monoclinic Li1 Na1 O6 P2 (C2/c)
functional: r2SCAN
m*_DOS (electrons): 0.55 m_e
CB effective density of states at 300 K: 1e+19 cm⁻³
energy offset of the second conduction band from the first: 1.58 eV
mh: 6.9 m_e
density-of-states mass md* for holes: 6.4 m_e
NV (300 K): 4.1e+20 cm⁻³